DFT results

GGA-PBE predicts that LiCoSe2 (No. 166) has a unit-cell volume (hexagonal axes, 12 atoms) of 204.6 Å³ and a volume per atom of 17.05 Å³.
r²SCAN gives YScS3 (No. 62) a unit-cell volume of 411.4 Å³ and a number of formula units Z of 4.
r2SCAN+U predicts that AgCoF4 (No. 12) has a unit-cell volume (Z = 4) of 325.2 Å³.
GAM predicts that Ti6Si2C (P-62m) has a unit-cell volume (Z = 1) of 122.4 Å³.
r²SCAN gives rhombohedral AgBiSe2 a unit-cell volume (hexagonal axes) of 298.1 Å³ and a number of formula units Z of 3.
r²SCAN predicts that TiCo6Ga (No. 123) has a unit-cell volume of 92.56 Å³ and a number of atoms in the cell of 8.
MACE-MPA-0 (machine-learned potential) gives TiTa (No. 129) (remark: doubtful: it relaxed to a cell whose proportions differ from the given one's by over 8%) a unit-cell volume of 70.52 Å³ and a number of atoms in the cell of 4.
PET-OMat-S (machine-learned potential) gives SrPdAuSiGe (C2) a unit-cell volume of 202.7 Å³ and a number of atoms in the cell of 10.
GGA-PBEsol predicts that Ta3In (No. 123) has a unit-cell volume (4 atoms) of 73.39 Å³.
GGA-PBEsol predicts that ordered NiGe0.5Si0.5 (No. 129) has a unit-cell volume (8 atoms) of 96.38 Å³.
r2SCAN+rVV10 predicts that Cs2TiS3 (No. 63) has a unit-cell volume of 735.4 Å³ and a number of formula units Z of 4.
r²SCAN predicts that α-KHF2 has a unit-cell volume (16 atoms) of 211.0 Å³.
rVV10 gives monoclinic As2Se3 (No. 14) a unit-cell volume of 533.4 Å³ and a number of atoms in the cell of 20.
rigid-ion Morse (force field) gives MgCoO2 (No. 156) a unit-cell volume of 144.3 Å³ and a number of atoms in the cell of 12.
r²SCAN predicts that Li2Mg2NiPtIn2 (P-4m2) has a unit-cell volume of 129.3 Å³, a number of formula units Z of 1 and a volume per atom of 16.16 Å³.
r²SCAN gives Na7O3(OH) (No. 160) a unit-cell volume (hexagonal axes, Z = 3) of 498.6 Å³ and a volume per atom of 13.85 Å³.
GGA-PBEsol predicts that HgZn2S3 (Cmc21) has a unit-cell volume of 505.3 Å³ and a number of formula units Z of 4.
GGA-PBEsol gives Hf5Fe4Au (No. 123) a unit-cell volume of 156.8 Å³, a number of formula units Z of 1 and a volume per atom of 15.68 Å³.
rev-vdW-DF2 predicts that GeNBr (No. 29) has a unit-cell volume (12 atoms) of 256.7 Å³.
r2SCAN+rVV10 predicts that C10H5ClO3 (No. 2) has a unit-cell volume of 402.8 Å³ and a number of atoms in the cell of 38.
HSE gives Nb2Mn (No. 139) a unit-cell volume (Z = 2) of 93.04 Å³.
GGA-PBE predicts that w-BN has a unit-cell volume of 23.87 Å³, a number of formula units Z of 2 and a volume per atom of 5.966 Å³.
r2SCAN+rVV10 gives SrCaAl4Po8 (No. 89) a unit-cell volume of 487.4 Å³ and a number of formula units Z of 1.
r²SCAN gives Y2InGa2N5 (No. 107) a unit-cell volume of 249.7 Å³ and a number of formula units Z of 2.